Simulation summary

Compound & Symmetry & Functional & Result \\
\hline
Ag3AsSe4 & Pmn21 & r2SCAN+rVV10 & cell volume V (16 atoms) 394.2 Å³ \\
CeCm$_{2}$O$_{6}$ & No. 164 & r2SCAN meta-GGA & cell volume V (9 atoms) 119.6 Å³ \\
Ba1 Ge1 Rh1 Sr1 & No. 160 & DFT (PBEsol) & cell volume V (hexagonal axes, Z = 3) 407.2 Å³ \\
Co7 Fe1 Sn1 Ta3 & No. 160 & DFT (PBEsol) & cell volume V (hexagonal axes) 447.6 Å³; number of formula units Z 3 \\
Ni2 O4 Si1 & No. 227 & DFT (PBEsol) & cell volume V (56 atoms) 516.1 Å³; volume per atom 9.217 Å³ \\
Al1 Ga4 In3 P6 Sb2 & No. 6 & PET-OMat-S (machine-learned potential) & cell volume V 401.6 Å³; number of formula units Z 1 \\
Bi1 In2 Sb1 & No. 115 & DFT (PBEsol) & cell volume V 145.1 Å³; number of atoms in the cell 4 \\
Zr6NiInGa & P-6 & HSE06 hybrid DFT & cell volume V (9 atoms) 186.7 Å³ \\
As2 Co2 Ir1 Ni1 & No. 189 & DFT (PBE) & cell volume V (18 atoms) 237.0 Å³ \\
Co1 Ga2 & No. 123 & vdW-DF3-opt2 & cell volume V (3 atoms) 44.22 Å³ \\
AlB2-type ZrB$_{2}$ & - & DFT (PBE) & cell volume V 30.84 Å³; number of formula units Z 1 \\
Cd3 O2 Te4 Zn3 & No. 8 & r2SCAN meta-GGA & cell volume V 615.8 Å³; number of formula units Z 2 \\
Cl1 H2 Li2 P1 & No. 6 & PET-OMat-S (machine-learned potential) & cell volume V (6 atoms) 89.05 Å³ \\
cubic Laves phase ZrW$_{2}$ & - & DFT-LDA & cell volume V 425.1 Å³; number of atoms in the cell 24 \\
Mo1 N3 Ta2 & No. 189 & r2SCAN meta-GGA & cell volume V (Z = 1) 67.05 Å³; volume per atom 11.17 Å³ \\
Ag2 Au1 Rb1 S2 & No. 12 & BLYP & cell volume V (Z = 2) 373.6 Å³ \\
Al3 Ge2 Pd1 Y3 & No. 189 & DFT-LDA & cell volume V (Z = 1) 169.8 Å³ \\
W3CrPt8 & Cmmm & r2SCAN meta-GGA & cell volume V 361.0 Å³; number of atoms in the cell 24 \\
As1 Cs1 K1 P2 & No. 69 & r2SCAN+rVV10 & cell volume V 1248 Å³; number of atoms in the cell 40 \\
pyrochlore La$_{2}$Hf$_{2}$O$_{7}$ & No. 227 & DFT (PBE) & cell volume V 1271 Å³; number of formula units Z 8 \\
Ga2 Li1 Sn1 & No. 225 & DFT (PBEsol) & cell volume V (Z = 4) 319.9 Å³; volume per atom 20.00 Å³ \\
Ge1 O4 Zn2 & No. 74 & N12 & cell volume V (56 atoms) 584.2 Å³; volume per atom 10.43 Å³ \\
Al1 Hf2 & No. 194 & SevenNet-l3i5 (machine-learned potential) & cell volume V (6 atoms) 119.2 Å³ \\
Hg2SnSiAs4 & Ama2 & PET-OMAD-S (machine-learned potential) & cell volume V 844.7 Å³; number of formula units Z 4; volume per atom 26.40 Å³ \\
Cu1 Sc1 Se2 & No. 166 & HISS & cell volume V (hexagonal axes, 12 atoms) 302.6 Å³ \\
SnO2 & Fd-3m & PET-MAD-S 1.6+D3(BJ) (machine-learned potential) & cell volume V 679.7 Å³; number of atoms in the cell 24; volume per atom 28.32 Å³ \\
Al5 In1 P3 Sb3 & No. 156 & r2SCAN meta-GGA & cell volume V (12 atoms) 306.9 Å³ \\
Cu5FeSc4Al2O13 & P-6m2 & r2SCAN+U & cell volume V 294.0 Å³; number of formula units Z 1; volume per atom 11.76 Å³ \\
Ag2 Li1 Mg1 Sc8 Zn4 & No. 10 & DFT (PBEsol) & cell volume V (Z = 1) 305.0 Å³ \\
Mo9 Ta1 & No. 11 & r2SCAN meta-GGA & cell volume V 316.8 Å³; number of formula units Z 2 \\
Pt1 Rh1 Y1 Zn1 & No. 216 & OFR2 & cell volume V (Z = 4) 267.6 Å³ \\
ordered Zr$_{0.75}$Ti$_{0.25}$N & No. 166 & r2SCAN meta-GGA & cell volume V (hexagonal axes) 274.3 Å³; number of atoms in the cell 24; volume per atom 11.43 Å³ \\